Ba2Sr3CaMg2Si4O16 (space group Pm) was studied in DFT-r2SCAN, where its mean electronic permittivity equals 3.15. orthorhombic Ba5Ta2O10 (space group Cmc21) was studied in DFT-r2SCAN, where its mean electronic permittivity equals 3.94.